First-principles data

GFN1-xTB (tight binding) run on In₂Al₄P₅As in P3m1 finished: conventional cell volume (Z = 1) = 276.9 Å³
GGA-PBE run on NaLaO2 in I41/amd finished: conventional cell volume = 267.6 Å³, number of formula units Z = 4
r2SCAN meta-GGA run on CsCl-type PdMg finished: conventional cell volume (2 atoms) = 31.60 Å³
HSE06 hybrid DFT run on Cu₂AlBS₄ in I4̄ finished: conventional cell volume = 261.8 Å³, number of formula units Z = 2, volume per atom = 16.36 Å³
r2SCAN meta-GGA run on AlB2-type vanadium diboride in P6/mmm finished: conventional cell volume = 23.32 Å³, number of formula units Z = 1, volume per atom = 7.773 Å³
GGA-PBEsol run on ScInAlN3 in Imm2 finished: conventional cell volume = 129.1 Å³, number of formula units Z = 2
MACE-MPA-0 (machine-learned potential) run on Ca₆Ge₂SO in C2/m finished: conventional cell volume (Z = 2) = 497.2 Å³
PET-MAD-S 1.6 (machine-learned potential) run on AlInB₂N₄ in Cm finished: conventional cell volume = 160.1 Å³, number of atoms in the cell = 16, volume per atom = 10.01 Å³